DFT results

At the r2SCAN level, Pt3Rh3Zr2 [Pmmm, #47] shows a mean Bader charge (Zr) of 1.85 e, a mean Bader charge (Rh) of -0.43 e and a mean Bader charge (Pt) of -0.81 e.
At the r2SCAN level, Al5MgY6 [Cmmm, #65] shows an absorption of a small sphere in water (400 to 700 nm) of 13 μm²/μm³ and an absorption of a small sphere in water (700 to 1350 nm) of 2.6 μm²/μm³.
At the r2SCAN+U level, F5O7V6 [C2, #5] shows a plasma frequency of 0.29 eV, a rms Fermi velocity of 0.49 ×10⁵ m/s, a resistivity times mean free path of 306 ×10⁻¹⁶ Ω m², a lowest plasma frequency of 0.22 eV, a highest plasma frequency of 0.38 eV and a resistivity times mean free path along best axis of 195 ×10⁻¹⁶ Ω m².
According to r2SCAN, molybdenum digermanide (MoGe2) [P6222, #180] (biaxially strained by +1.5% in the (0001) plane) has a strain normal to the (0001) plane of -0.886 %.
According to PBEsol+DMFT at 600 K with a fixed double counting, paramagnetic, tetragonal Fe3B [I-4] has a paramagnet's gap by DMFT of 0.0 eV, a mass enhancement by DMFT of 2.49, an electronic heat capacity coefficient γ by DMFT, per formula unit of 47.1 mJ/(mol K²), a largest instantaneous local moment along one axis by DMFT of 2.13 μB and a paramagnet's largest lasting local moment along one axis by DMFT of 1.19 μB.
According to HSE06, Ca4MgTe5 [Immm, #71] (biaxially strained by -1% in the (001) plane) has a calculated band gap of 2.3 eV.
At the r2SCAN shifted to the HSE06 gap level, hexagonal yttrium sesquioxide [P-3m1, #164] shows a refractive index at 589 nm (across c) of 2.03 and a refractive index at 589 nm (along c) of 1.98. Experiment gives Y2O3 (Ia-3) a refractive index of 1.92 (at 589 nm) and a refractive index of 1.92 (mean index).
According to r2SCAN, Cu2NiY8 [C2/m, #12] has an elastic constant (C44) of 32.1 GPa, an elastic constant (C55) of 11.1 GPa, an elastic constant (C66) of 33.5 GPa, an elastic constant (C15) of 0.6 GPa, an elastic constant (C25) of 0.7 GPa and an elastic constant (C35) of -7.0 GPa.
According to r2SCAN+rVV10, the (20-1) facet of C10H14N2O8P2Zn2 [P21/c, #14] (outermost layer H (out of C2H), subsurface O (out of CH2O2), H (out of HNO), P (out of CP), HO (out of ZnCH3O), ZnCH2 (out of ZnCH3O), C (out of CP), NO (out of HNO), CH2O (out of CH2O2), C2H, 2 C (out of C2H) and CH2O2) has an outer atoms move out from slab middle (H) of 0.18 Å.
At the HSE06 level, InZr3 [I4/mmm, #139] shows a calculated band gap of 0.0 eV.
At the r2SCAN level, the (100) surface of SrIrIn2 [Cmcm] (ending in SrIrIn2 over SrIrIn2) shows a tensile surface stress averaged over directions of 0.8 N/m.
At the r2SCAN+D4 level, NiAs-type magnesium monosulfide [P63/mmc, #194] shows a static dielectric constant of 13. As measured, MgS (rock salt, Fm-3m) has a static permittivity of 11.
According to r2SCAN+rVV10, the (110) facet of BiNbO6Ti [Pna21, #33] (against: TiO2) (remark: about 0.7 eV more on a face of like energy) has a surface semilocal ionisation energy of 5.80 eV and a surface semilocal electron affinity of 3.06 eV.
At the r2SCAN level, B4Ir5 [P63/mmc, #194] shows a states at the Fermi level of 0.34 per eV per atom.
According to r2SCAN, Cr5W [Cmmm, #65] has an interband ε2 (0.5 eV) of 16, an interband ε2 (0.75 eV) of 11, an interband ε2 (1 eV) of 15, an interband ε2 (1.25 eV) of 19, an interband ε2 (1.5 eV) of 24 and an interband ε2 (2 eV) of 34.
At the r2SCAN level, CoGe2Ho2 [C2/m, #12] shows an elastic constant (C46) of 2.1 GPa.
According to r2SCAN, Cr2Mn3Ti [P4/mmm, #123] has a magnetisation of 0.34 T and a spin polarisation at Fermi level of 3 %.
At the r2SCAN+U level, the (110) surface of Cs3NiF7 [P4/mbm] (ending in half a plane of Cs2F2 over Cs) shows an outer atoms move out from slab middle (Cs) of -0.37 Å and an outer atoms move out from slab middle (F) of -0.28 Å.
According to PET-OMat-S (machine-learned potential), CaGaN3Sr2 [P4/mmm, #123] (remark: without LO-TO splitting) has a highest zone-center phonon of 774 cm-1.
According to PET-OMAD-S (machine-learned potential), In4IrLa [Pmma, #51] has a formation energy of -0.4 eV/atom.
At the r2SCAN shifted to the HSE06 gap level, AcC2KN4 [I422, #97] shows a refractive index at long wavelengths of 1.97, an electronic permittivity of 3.88, a refractive index at 589 nm of 2.01, a birefringence at long wavelengths of 0.270, a birefringence at 589 nm of 0.297 and a Abbe number of 31.
According to r2SCAN+U, the (010) facet of CoMnO12V4 [P1, #1] (outermost layer O (out of VO), subsurface V (out of VO) and O, from the bulk band edges) has a surface ionization energy of 7.7 eV.
At the r2SCAN+rVV10 level, C13H10N2O4 [P-1, #2] shows a formation energy of -0.1 eV/atom.
At the PBEsol level, SnGe6C [P3m1] (+1.5% uniaxial strain along [0001]) shows a lowest optical phonon at the zone centre (negative if imaginary) of 40.67 cm⁻¹.
At the r2SCAN level, LaOSb [C2/m, #12] shows a wavelength (dip in reflectance) of 600 nm and a reflectance (dip in reflectance) of 27 %.
At the r2SCAN shifted to the HSE06 gap level, C3CsN3NiS3 [P21/c, #14] shows a refractive index at long wavelengths of 1.86, an electronic permittivity of 3.45, a refractive index at 589 nm of 1.91, a birefringence at long wavelengths of 0.281, a birefringence at 589 nm of 0.313 and a Abbe number of 20.
At the MACE-MPA-0 (machine-learned potential) level, V3CoIr2 [C2/m] shows a bulk modulus of 243 GPa.
According to r2SCAN+rVV10, AsCaMgPSr [Cmc21, #36] (absolute temperature 600 K) has a lattice thermal conductivity within one 100 nm grain (a) of 1.9 W/(m K), a lattice thermal conductivity within one 100 nm grain (b) of 1.1 W/(m K) and a lattice thermal conductivity within one 100 nm grain (c) of 1.2 W/(m K).
According to HSE06 + spin-orbit coupling, valence-band holes in AsSbSnZn [Cc, #9] has a highest power factor over relaxation time (300 K) of 4.5 ×10¹⁰ W/(m K² s), a highest power factor over relaxation time (600 K) of 17 ×10¹⁰ W/(m K² s) and a highest power factor over relaxation time (900 K) of 36 ×10¹⁰ W/(m K² s).
According to r2SCAN+rVV10, an orthorhombic InGaN2(100) [wurtzite (11-20)]/hexagonal CuAlO2(10-10) junction has a work of separation of 0.82 J/m², a shortest distance across of 1.81 Å and an interface dipole of 0.62 eV.
According to WC, pyrite-type GeN2 has a volume of 9 Å³/atom.
According to r2SCAN+U, Ca2CrO6V [P21/c, #14] has an elastic constant (C11) of 318 GPa, an elastic constant (C12) of 137 GPa, an elastic constant (C13) of 122 GPa, an elastic constant (C22) of 308 GPa, an elastic constant (C23) of 117 GPa and an elastic constant (C33) of 346 GPa.